Computed values

orthorhombic Ag2CdPbS2Se2 in Fmm2 was studied in LDA, where its volume of the conventional unit cell (32 atoms) equals 811.4 Å³.
orthorhombic Ge6Ta2W in C222 was studied in SevenNet-l3i5 (machine-learned potential), where its unit cell volume equals 289.9 Å³ and its number of formula units Z equals 2.